Simulation summary

| formula | symmetry | method | result |
|---|---|---|---|
| NiFe$_{3}$Sb$_{2}$(PO$_{4}$)$_{6}$ | R3 | r2SCAN+U shifted to the HSE06 gap | computed onset above band gap 0.04 eV; onset of direct absorption at 10 per μm 2.13 eV; direct absorption at 589 nm 8.2 per μm; efficiency of an ideal solar cell 0.5 μm thick by direct absorption 23.8 % |
| CoGaSe$_{3}$ (cobalt gallium selenide) | Pnma | r2SCAN shifted to the HSE06 gap | computed onset above band gap 0.09 eV; onset of direct absorption at 10 per μm 1.98 eV; direct absorption at 589 nm 17 per μm; efficiency of an ideal solar cell 0.5 μm thick by direct absorption 27.0 % |
| UCu₂Tl₂Se₄ | C2/m, #12 | r2SCAN+rVV10 shifted to the HSE06 gap | computed onset above band gap 0.49 eV; onset of direct absorption at 10 per μm 2.45 eV; direct absorption at 589 nm 0.59 per μm; efficiency of an ideal solar cell 0.5 μm thick by direct absorption 17.4 % |
| SrNF | C2/m | r2SCAN shifted to the HSE06 gap | computed onset above band gap 0.33 eV; onset of direct absorption at 10 per μm 2.40 eV; direct absorption at 589 nm 0.00 per μm; efficiency of an ideal solar cell 0.5 μm thick by direct absorption 12.5 % |
| Ba$_{2}$HgZnO$_{2}$Se$_{2}$ | P3m1 | r2SCAN shifted to the HSE06 gap | computed onset above band gap 0.01 eV; onset of direct absorption at 10 per μm 3.16 eV; direct absorption at 589 nm 6.9 per μm; efficiency of an ideal solar cell 0.5 μm thick by direct absorption 24.9 % |
| Sr5PoSe4 | I4/m | r2SCAN shifted to the HSE06 gap + SOC | computed onset above band gap 0.32 eV; onset of direct absorption at 10 per μm 3.55 eV; direct absorption at 589 nm 0.00 per μm; efficiency of an ideal solar cell 0.5 μm thick by direct absorption 7.6 % |
| Zn$_{2}$NiV$_{3}$O$_{8}$ (zinc nickel vanadium oxide) | C2 | r2SCAN+U shifted to the HSE06 gap | computed onset above band gap 0.15 eV; onset of direct absorption at 10 per μm 2.09 eV; efficiency of an ideal solar cell 0.5 μm thick by direct absorption 19.9 % |
| Na$_{2}$ScInSe$_{4}$ (sodium scandium indium selenide) | P2/m | r2SCAN shifted to the HSE06 gap | computed onset above band gap 0.33 eV; onset of direct absorption at 10 per μm 2.70 eV; direct absorption at 589 nm 3.4 per μm; efficiency of an ideal solar cell 0.5 μm thick by direct absorption 20.3 % |